Simulation summary

MgTiIrGa (space group F-43m), at 600 K; DFT-r2SCAN; median phonon mean free path for heat conduction: 4.0 nm; median group velocity of heat-carrying phonons: 2.2 km s⁻¹; median τ_ph (heat carriers): 1.8 ps
tetragonal LaOF (space group P4/nmm), at 300 K; DFT-r2SCAN; median phonon mean free path for heat conduction: 14 nm; median group velocity of heat-carrying phonons: 2.8 km s⁻¹; median τ_ph (heat carriers): 5.2 ps
Ba4BiSbO (space group I4mm), at 600 K; r2SCAN+rVV10; median phonon mean free path for heat conduction: 8.8 nm; median group velocity of heat-carrying phonons: 1.6 km s⁻¹; median τ_ph (heat carriers): 5.2 ps
Sr4RhTaO8 (space group Cmmm), at 300 K; DFT-r2SCAN; median phonon mean free path for heat conduction: 8.0 nm; median group velocity of heat-carrying phonons: 3.0 km s⁻¹; median τ_ph (heat carriers): 2.5 ps
cubic ZrOS, at 600 K; DFT-r2SCAN; median phonon mean free path for heat conduction: 15 nm; median group velocity of heat-carrying phonons: 3.0 km s⁻¹; median τ_ph (heat carriers): 5.1 ps
Sr2Ni(BO3)2 (space group C2/m), at 300 K; r2SCAN+U; median phonon mean free path for heat conduction: 19 nm; median group velocity of heat-carrying phonons: 3.0 km s⁻¹; median τ_ph (heat carriers): 4.9 ps
magnesite (MgCO3), at 300 K; DFT-r2SCAN; median phonon mean free path for heat conduction: 22 nm; median group velocity of heat-carrying phonons: 4.0 km s⁻¹; median τ_ph (heat carriers): 5.6 ps
parawollastonite (CaSiO3), at 300 K; DFT-r2SCAN; median phonon mean free path for heat conduction: 39 nm; median group velocity of heat-carrying phonons: 3.8 km s⁻¹; median τ_ph (heat carriers): 8.6 ps
cubic BaSi2, at 300 K; DFT-r2SCAN; median phonon mean free path for heat conduction: 53 nm; median group velocity of heat-carrying phonons: 2.5 km s⁻¹; median τ_ph (heat carriers): 21 ps
tilasite (CaMg(AsO4)F), at 300 K; DFT-r2SCAN; median phonon mean free path for heat conduction: 3.5 nm; median group velocity of heat-carrying phonons: 2.8 km s⁻¹; median τ_ph (heat carriers): 1.3 ps
Ti3W (space group Fm-3m), at 300 K; DFT-r2SCAN; median phonon mean free path for heat conduction: 8.6 nm; median group velocity of heat-carrying phonons: 2.1 km s⁻¹; median τ_ph (heat carriers): 5.2 ps
AlTi4N3 MAX phase, at 600 K; DFT-r2SCAN; median phonon mean free path for heat conduction: 22 nm; median group velocity of heat-carrying phonons: 4.0 km s⁻¹; median τ_ph (heat carriers): 6.0 ps